Computed values

ordered W0.25Mo0.75Si2 in P4/mmm, #123, partner: SrTiO3(001), face: (0 0 1) | r²SCAN+rVV10 | interfacial adhesion work with SrTiO3(001) computed using r2SCAN+rVV10: 1.51 J/m^2